DFT results

Task: estimate the r2SCAN+rVV10 result for Ba3GaO (space group Pm-3m).
Answer: average QTAIM charge of Ba 1.13 e, average QTAIM charge of Ga -1.89 e and average QTAIM charge of O -1.49 e

Task: estimate the r2SCAN+U result for Mg1 O8 V4 (space group #2).
Answer: volume 11.1 Å³ per atom

Q: What does r2SCAN give for Co2 Si1 Sr1 (space group #166)?
A: The energy width ΔE of the hyperbolic window is 0.49 eV and the average interband dielectric loss factor ε″ over the 800–2500 nm band is 10.

Task: estimate the HSE06 result for a C4H6DyFO6(001) slab (space group #12) (top layer half a layer of F, then 2 H, from the bulk band edges) (remark: 4f levels left out).
Answer: surface ionization potential (IP) 8.73 eV

Task: estimate the r2SCAN + spin-orbit coupling result for valence-band holes in Al4 C5 Zr2 (space group #166) (remark: The undoped crystal's own electrons and holes change the coefficient by 10 μV/K or more up to 10²¹ per cm³ at 300 K, up to 10²¹ at 600 K and up to 10²¹ at 900 K, and the second set's often at heavier doping and lower temperature too. Those values, of which some even have their sign reversed, hang on the overlap, and on giving electrons and holes the same relaxation time. r2SCAN can close a real gap. HSE06 gives these bands no gap).
Answer: thermopower at 300 K for a doping level of 1e+18 cm⁻³ -3 μV K⁻¹, thermopower at 300 K for a doping level of 1e+19 cm⁻³ -3 μV K⁻¹, thermopower at 300 K for a doping level of 1e+20 cm⁻³ -3 μV K⁻¹ and thermopower at 300 K for a doping level of 1e+21 cm⁻³ -1 μV K⁻¹

Task: estimate the r2SCAN+rVV10 shifted to the HSE06 gap result for Bi2 Cs2 Li1 Y1 (space group #72).
Answer: calculated optical absorption onset relative to Eg 0.51 eV, photon energy at which the direct absorption coefficient reaches 10 μm⁻¹ 2.25 eV, absorption coefficient at 589 nm from direct transitions 8.0 per μm and theoretical maximum power conversion efficiency of a 0.5 μm thick solar cell from direct absorption 21.6 %

Task: estimate the r2SCAN result for LiAc2NbO6 (space group P21/c).
Answer: average QTAIM charge of Li 0.91 e, average QTAIM charge of Ac 2.29 e, average QTAIM charge of Nb 2.79 e and average QTAIM charge of O -1.38 e

Q: What does r2SCAN give for Au2 Ga1 Sr1 (space group #166)?
A: The optical reflectivity R at 450 nm is 39 %, the optical reflectivity R at 550 nm is 67 %, the optical reflectivity R at 633 nm is 71 % and the optical reflectivity R at 650 nm is 71 %.

Q: What does r2SCAN+U+rVV10 give for FeSnF6·6H2O (space group #148)?
A: The energy above the convex hull is 1 meV/atom, the calculated density is 2.48 g/cc and the ΔHf (incl. SOC) is -1.587 eV/atom.

Q: What does r2SCAN give for B1 Ge1 Ta2 (space group #194)?
A: The Ta 5d partial density of states at the Fermi level per eV per Ta atom is 0.64, the Ge 4s partial density of states at the Fermi level per eV per Ge atom is 0.010, the Ge 4p partial density of states at the Fermi level per eV per Ge atom is 0.30 and the B 2p partial density of states at the Fermi level per eV per B atom is 0.072.

Task: estimate the r2SCAN result for Ba substituting for Sr in Sr2Ca3LaTe6 (space group C2/m) (1 in 6).
Answer: unit-cell edge length a 20.09 Å, b lattice parameter 4.595 Å, c lattice constant 9.242 Å, mean distance between the dopant and its 6 nearest neighbours 3.397 Å and change in cell volume per atom 0.988 %

Q: What does r2SCAN give for O7 Sm2 Zr2 (space group #227)?
A: The √⟨u²⟩ per Cartesian component for Sm at 298 K is 0.090 Å, the √⟨u²⟩ per Cartesian component for Zr at 298 K is 0.061 Å and the √⟨u²⟩ per Cartesian component for O at 298 K is 0.082 Å.

Q: What does r2SCAN give for C2 O6 Ti1 (space group #14)?
A: The Ti 3d orbital occupancy per atom is 2.0, the DOS-weighted average of E − E_VBM over occupied Ti 3d states is -4.15 eV, the C 2p orbital occupancy per atom is 1.3, the DOS-weighted average of E − E_VBM over occupied C 2p states is -6.13 eV, the O 2p orbital occupancy per atom is 4.7 and the DOS-weighted average of E − E_VBM over occupied O 2p states is -3.34 eV.

Task: estimate the r2SCAN+rVV10 result for melt-quenched amorphous Sb19S43Se38 (remark: a learned potential made the glass; this method failed its lab check; its conductivities tend to be low).
Answer: Allen-Feldman thermal conductivity at 600 K 0.143 W/m-K

Q: What does r2SCAN give for a-Zr80Zn20 (remark: a learned potential made the glass)?
A: The mass density (ρ) is 6.665 g/cc, the mean coordination number ⟨r⟩ is 12.14, the average nearest-neighbor bond length is 3.118 Å and the energy of formation is -0.008 eV/atom.

Task: estimate the r2SCAN shifted to the HSE06 gap result for Ca2 O8 Sr1 V2 (space group #166).
Answer: no(589 nm) 2.02 and refractive index along the c axis at 589 nm 2.05